Computed values

We ran r²SCAN with HSE06 band edges on interstitial Ca in CaMg3(CO3)4 (R32) (remark: further charges may be stable) and found that its (+/0) charge transition level above the VBM is 4.91 eV and its (+/0) charge transition level below the CBM is 2.13 eV.